Calculated properties

r2SCAN run on Na2MgAlGe2 in P-4m2 finished: density = 3.02 g/cm³, energy above competing phases = 17 meV/atom, cohesive energy = 2.78 eV/atom, states at Fermi level = 0.23 per eV per atom
a learned potential run on amorphous Al48Si45Y7 oxide finished: density = 2.692 g/cm³, number density = 74.350 atoms/nm³, mean coordination of the cations = 4.326
a learned potential run on amorphous Al0.41Si0.41Ta0.18O0.982N0.602 finished: density = 4.063 g/cm³, number density = 79.730 atoms/nm³, mean coordination of the cations = 4.345
r2SCAN run on La2Pt4Ga3Sn in P-4m2 finished: density = 11.3 g/cm³
r2SCAN run on TaMoC in C2/m finished: density = 12.17 g/cm³, energy above competing phases = 50 meV/atom, cohesive energy = 7.45 eV/atom, states at Fermi level = 0.37 per eV per atom
a learned potential run on amorphous Si17As11Te72 finished: density = 4.903 g/cm³, number density = 28.150 atoms/nm³, mean coordination = 2.554
r2SCAN run on triclinic MoO in No. 2 finished: density = 7.67 g/cm³, energy above competing phases = 92 meV/atom, cohesive energy = 5.73 eV/atom, states at Fermi level = 0.32 per eV per atom
r²SCAN+rVV10 run on amorphous Ge35Sb21S31Te13 (remark: a learned potential made the glass) finished: density = 4.681 g/cm³, Young's modulus = 31.882 GPa, mean coordination = 2.937, mean bond length = 2.536 Å, formation energy = -0.065 eV/atom
r²SCAN+rVV10 run on amorphous Si37As33Se30 (at.%) (remark: a learned potential made the glass) finished: density = 3.72 g/cm³
r2SCAN run on LiCuCdGeS4 in Pna21 finished: density = 3.87 g/cm³, energy above competing phases = 17 meV/atom, cohesive energy = 3.53 eV/atom
r²SCAN+U run on triclinic BCo7Cs16Li16O32 in No. 1 finished: density = 4.44 g/cm³, energy above competing phases = 28 meV/atom
r²SCAN+rVV10 run on amorphous (SiO2)0.62(BaO)0.38 (remark: a learned potential made the glass) finished: density = 3.837 g/cm³, Young's modulus = 60.418 GPa, mean coordination of the cations = 5.405, mean bond length = 2.267 Å, formation energy = -3.150 eV/atom
r²SCAN+rVV10 run on BaLaAlS4 in P21/m (remark: elastically unstable) finished: density = 3.99 g/cm³
r2SCAN run on triclinic O17Pb12 in No. 1 finished: density = 8.87 g/cm³, cohesive energy = 3.94 eV/atom
r2SCAN run on triclinic Mg3MoN4 in No. 1 finished: density = 4.56 g/cm³, energy above competing phases = 94 meV/atom, cohesive energy = 4.65 eV/atom
r²SCAN+U run on monoclinic O6SiV2 in No. 4 finished: density = 3.91 g/cm³, energy above competing phases = 53 meV/atom
r2SCAN run on SrZrO3 in R-3 finished: density = 5.03 g/cm³, energy above competing phases = 69 meV/atom, cohesive energy = 6.72 eV/atom; vs measured: SrZrO3 (Pnma): density = 5.48 g/cm³
r²SCAN+rVV10 run on amorphous Al50Mg21Si18K11 oxide (remark: a learned potential made the glass) finished: density = 2.776 g/cm³, Young's modulus = 98.9 GPa, mean coordination of the cations = 4.75, mean bond length = 2.030 Å, formation energy = -3.06 eV/atom
r²SCAN+rVV10 run on amorphous Ga5Ge16Se79 (at.%) (remark: a learned potential made the glass) finished: density = 4.212 g/cm³, Young's modulus = 13.290 GPa, mean coordination = 2.454, mean bond length = 2.379 Å, formation energy = -0.136 eV/atom
r2SCAN run on orthorhombic Ge2K3NaSi2 in No. 62 finished: density = 2.25 g/cm³, cohesive energy = 2.78 eV/atom
r²SCAN+U run on cubic BiCo4Cu3O12 in No. 204 finished: density = 7.56 g/cm³, formation energy with spin-orbit coupling = -0.996 eV/atom
r²SCAN+rVV10 run on triclinic Bi2Si2Zn in No. 1 finished: density = 7.08 g/cm³, energy above competing phases = 69 meV/atom, cohesive energy = 3.21 eV/atom, states at Fermi level = 0.13 per eV per atom
r2SCAN run on Y2ScN3 in Pnma finished: density = 5.33 g/cm³, cohesive energy = 6.27 eV/atom
r2SCAN run on Mg3Sc3Cu2 in P-62m finished: density = 3.456 g/cm³, mean distance to the nearest neighbour = 2.835 Å, lattice constant a = 7.439 Å, lattice constant c = 3.358 Å, mean distance from the Cu site to its 11 nearest neighbours = 2.926 Å